DFT (r2SCAN) gives tetragonal ReCr₂Mg₃O₈ [P4̄m2] a volumetric mass density of 5.78 g cm⁻³, an energy relative to the most stable decomposition products of 263 meV per atom and a cohesion energy of 5.28 eV atom⁻¹.
DFT (r2SCAN) predicts that hexagonal SnTi₂ [P6₃/mmc] has a volumetric mass density of 6.52 g cm⁻³, a cohesion energy of 4.58 eV atom⁻¹ and a Fermi-level density of states of 0.26 per eV per atom.
r2SCAN+rVV10 gives hexagonal PbSrK₂ [P6₃/mmc] a volumetric mass density of 3.50 g cm⁻³, an energy relative to the most stable decomposition products of 54 meV per atom, a cohesion energy of 2.03 eV atom⁻¹ and a Fermi-level density of states of 0.09 per eV per atom.
r2SCAN+U gives (H3O)VBr3 [P63] a volumetric mass density of 3.36 g cm⁻³ and an energy relative to the most stable decomposition products of 11 meV per atom.